DFT results

LaPtBr (space group P213, cubic), wavelength: 530, thickness: 600, diameter: 10, bias: 0.5, gap: HSE06, bands: semilocal by a photodiode's simulation (drift-diffusion, with HSE06's gap and AMSET on r²SCAN's bands) → quantum efficiency at 530 nm 0.00 %, bandwidth-efficiency product 0.00 GHz
Mg2WMoN4 (space group P-6m2, hexagonal) by r²SCAN shifted to the HSE06 gap → refractive index at 589 nm (across c) 3.83, refractive index at 589 nm (along c) 2.76
Li2Au2SeS (space group C2/m), 2 + 2 superlattice by r²SCAN → volume 23.5 Å³/atom
Mn2CoZn (space group P4mm, tetragonal) by PBEsol+DMFT → largest lasting moment of a d shell in the paramagnet 3.507 μB, largest instantaneous moment of a d shell 3.652 μB
PdAu3In (space group Cmcm, orthorhombic), (001) facet, slab thickness = 7.9 Å by r²SCAN → surface energy 1.15 J/m2
amorphous In–Ga–W–O (30.3 at.% In, 5.4 at.% Ga, 2.7 at.% W and 61.6 at.% O) by r²SCAN (remark: a learned potential made the glass) → static dielectric constant 16.338
MgCdGe2P4 (space group I-4, tetragonal) by PET-OMat-S (machine-learned potential) → bulk modulus 63 GPa
Sr3LaAl3TaO12 (space group Cmmm, orthorhombic) by r²SCAN → states at Fermi level with spin-orbit coupling 0.27 per eV per atom
Fe2MoSi (space group P4/mmm, tetragonal) by r²SCAN → states at the Fermi level per eV per atom of its element (Fe 3d) 0.27, states at the Fermi level per eV per atom of its element (Mo 4d) 0.27, states at the Fermi level per eV per atom of its element (Si 3p) 0.070
MoNb on an amorphous ZrO2 substrate by r²SCAN (remark: a learned potential made the glass) → work function of the parted electrode 3.96 eV, unrelaxed work of separation 2.99 J/m²
CuCrHfS4 (space group Imma, orthorhombic) by r²SCAN → energy above hull 0.0 meV/atom, cohesive energy 4.91 eV/atom, density 5.37 g/cm³, formation energy with spin-orbit coupling -1.252 eV/atom
Hf5CoRh4 (space group P4/mmm, tetragonal) by r²SCAN → states at Fermi level with spin-orbit coupling 0.66 per eV per atom, cohesive energy with spin-orbit coupling 6.37 eV/atom
RuS2 (space group Pnnm), at 600 K by r²SCAN → cubic forces at classical thermal displacements percent of harmonic 14, four phonon percent of heat carrying phonons scattering 5, tunnelling percent of conductivity 1
CaScMgPt2 (space group I-4m2, tetragonal) by r²SCAN → states at Fermi level with spin-orbit coupling 0.44 per eV per atom, cohesive energy with spin-orbit coupling 4.57 eV/atom
P21 HfZrO4(001) [ferroelectric hafnia (100)] on Immm K2PtS2(001) by r²SCAN+rVV10 with HSE06 band edges → valence offset (film less substrate) -4.66 eV, conduction offset (film less substrate) -1.35 eV
UReB3 (space group P63/mmc, hexagonal) by r²SCAN → elastic constant (C11) 532 GPa, elastic constant (C12) 107 GPa, elastic constant (C13) 112 GPa, elastic constant (C33) 527 GPa, elastic constant (C44) 174 GPa